{"formula": "In6GaNAs6", "sg": "P1", "case": "As_In^0 (site 3 of 6), 42-atom cell, from the pure elements", "xc": "DFT (PBEsol)", "E_f [eV]": 1.5}
{"formula": "MgFePdPt", "sg": "Pmmm", "xc": "DFT (PBEsol)", "formation energy per atom [eV/atom]": -0.4}
{"formula": "Cr3Rh7", "sg": "C2/m", "case": "(100) surface, 13.2 Å film", "xc": "DFT (PBEsol)", "remark": "not the ground state", "electron work function [eV]": 4.5}
{"formula": "FeBe4Al", "sg": "F-43m", "xc": "DFT (r2SCAN)", "density [g cm⁻³]": 3.62, "signed distance to the hull of all other phases (positive above) [meV atom⁻¹]": -50, "DOS at the Fermi level [per eV per atom]": 0.26}
{"formula": "Hf3Ni4Bi4", "sg": "I-42m", "case": "V_Bi, site 4e at 0 0 0.27", "xc": "r²SCAN with HSE06 band edges", "remark": "further charges may be stable", "PL band width W(300 K) for hole capture by the 0 state [eV]": 0.18}
{"formula": "Au2SnTe3", "sg": "P-3m1", "xc": "r²SCAN+rVV10", "Vzz(Sn) [×10²¹ V/m²]": -2.02, "EFG asymmetry parameter η at the Sn site": 0.00, "Vzz(Te) [×10²¹ V/m²]": -11.9, "EFG asymmetry parameter η at the Te site": 0.02}
{"formula": "LiPbP3O9", "sg": "P-1", "xc": "DFT (r2SCAN)", "me* [m_0]": 1.30}
{"formula": "La6CrGe2S14", "sg": "P1", "case": "at 300 K", "xc": "DFT (r2SCAN)", "grain-interior phonon thermal conductivity parallel to a at 100 nm grain size [W m⁻¹ K⁻¹]": 1.1, "intragranular κ_lat along the b axis (grain size 100 nm) [W m⁻¹ K⁻¹]": 0.95, "phonon thermal conductivity in the c direction inside one 100 nm grain [W m⁻¹ K⁻¹]": 0.95}
{"formula": "Zn2GeSiN4", "sg": "I-4", "xc": "PET-OMAD-S (machine-learned potential)", "formation energy per atom [eV/atom]": -0.6}
{"formula": "arsenopyrite-type RhSb2", "xc": "hybrid DFT (HSE06)", "calculated Eg (direct) [eV]": 0.27}
{"formula": "AgBi2US6", "sg": "R3", "xc": "r²SCAN+rVV10", "net magnetic moment μ [μB/atom]": 0.0}
{"formula": "CaPtAl2Si", "sg": "I4mm", "xc": "DFT (r2SCAN)", "interband ε2 at 3 eV": 16, "interband ε2 at 5 eV": 7.6}
{"formula": "Ca3Ir6P5", "sg": "Pmmn", "xc": "DFT (r2SCAN)", "minimum Ir–P interatomic distance [Å]": 2.29, "minimum Ca–P interatomic distance [Å]": 2.90}
{"formula": "Zr3TiSe2Te6", "sg": "P2/m", "case": "-1% biaxial strain in the (001) plane", "xc": "HSE06+D3(BJ)", "V/N [Å3/atom]": 26}
{"formula": "CdTe0.257S0.743", "sg": "F-43m", "case": "random alloy", "xc": "hybrid DFT (HSE06)", "calculated E_gap with SO coupling [eV]": 1.59, "calculated band gap bowing parameter [eV]": 1.46, "bowing parameter b (with SOC) [eV]": 1.76}
{"formula": "Rb2CrCl5", "sg": "P4/mmm", "xc": "r²SCAN+U+rVV10 shifted to the HSE06 gap", "lowest photon energy with direct absorption coefficient α_dir ≥ 1 μm⁻¹ [eV]": 3.49, "calculated offset of the absorption onset above the band gap [eV]": 0.52, "lowest photon energy with direct absorption coefficient α_dir ≥ 10 μm⁻¹ [eV]": 3.81, "direct absorption coefficient at 589 nm [per μm]": 0.00, "ideal solar cell efficiency η (thickness L = 0.5 μm, direct absorption) [%]": 1.3}
{"formula": "NaLiZnTe2", "sg": "P2/m", "xc": "r²SCAN+rVV10", "calculated Eg (direct) [eV]": 1.90}
{"formula": "CdZnSe2", "sg": "Pmn21", "case": "holes", "xc": "r²SCAN + spin-orbit coupling", "maximum PF/τ at room temperature [×10¹⁰ W/(m K² s)]": 4.7, "maximum PF/τ at 600 K [×10¹⁰ W/(m K² s)]": 16, "maximum PF/τ at 900 K [×10¹⁰ W/(m K² s)]": 30}
{"formula": "YHf2Sn", "sg": "Cmcm", "xc": "DFT (r2SCAN)", "(ρλ)_max (worst transport axis) [×10⁻¹⁶ Ω m²]": 105, "spin polarization of the current [%]": 4}
{"formula": "MgZn2GaN3", "sg": "Cm", "xc": "DFT (r2SCAN)", "K0 [GPa]": 151}
{"formula": "Ti2Fe3Ge", "sg": "P6_3/mmc", "xc": "DFT (r2SCAN)", "DOS at the Fermi level [per eV per atom]": 0.38}
{"formula": "MgHg2Se2S", "sg": "Cmc2_1", "xc": "r²SCAN+rVV10", "formation energy per atom [eV/atom]": -0.7}
{"formula": "PdRuO4", "sg": "Cmmm", "xc": "hybrid DFT (HSE06)", "calculated VBM–CBM gap [eV]": 0.6}
{"formula": "B9C3N8", "sg": "Pm", "xc": "DFT (r2SCAN)", "density [g cm⁻³]": 2.17, "signed distance to the hull of all other phases (positive above) [meV atom⁻¹]": 77, "cohesive energy of the solid [eV/atom]": 6.88, "DOS at the Fermi level [per eV per atom]": 0.07}
{"formula": "C8H6Br4", "sg": "P-1", "case": "at 8 GPa", "xc": "HSE06+BSE", "lowest direct exciton binding energy [eV]": 0.703, "lowest dipole-allowed exciton energy [eV]": 3.092, "refractive index at λ = 589 nm from the Bethe–Salpeter equation": 2.302}
{"formula": "ScNi3", "sg": "Pmc21", "xc": "DFT (r2SCAN)", "remark": "the magnetic order is undecided", "maximum local magnetic moment [μB]": 0.50, "saturation magnetisation μ_0M_s [T]": 0.14, "absolute DOS spin polarization at EF [%]": 30, "magnetic energy difference ΔE = E_other − EFM (lowest-energy other order) [meV per magnetic atom]": 3}
{"formula": "AlB2P2As", "sg": "I-4m2", "xc": "PET-OMat-S (machine-learned potential)", "V/N [Å3/atom]": 15}
{"formula": "Ti2Ag", "sg": "I4/mmm", "case": "-1.5% uniaxial strain along [001]", "xc": "hybrid DFT (HSE06)", "V/N [Å3/atom]": 17}
{"formula": "V6SiAs", "sg": "Pm-3", "xc": "DFT (r2SCAN)", "G [GPa]": 97, "modulus of elasticity in tension [GPa]": 251}
{"formula": "NiAs-type RhBi", "xc": "PBEsol + spin-orbit coupling", "unscreened plasma frequency [eV]": 5.7, "rms Fermi velocity [×10⁶ m/s]": 0.61, "logarithmic moment ωln of the Eliashberg function [meV]": 8.3, "ħω̄_2 [meV]": 12, "product λ⟨ω²⟩ of electron-phonon coupling strength and mean-square phonon energy [meV²]": 120, "phonon energy at which the cumulative electron-phonon coupling λ(ω) reaches half its total [meV]": 8.1}
{"formula": "Rb2Li2SSe", "sg": "P4mm", "xc": "mTASK", "calculated Eg^dir [eV]": 6.047}
{"formula": "Cmcm TiSi2(021) on Pnma YScO3(100)", "xc": "r²SCAN+rVV10", "remark": "this method failed a lab check: work of separation", "separation work [J m-2]": 1.38}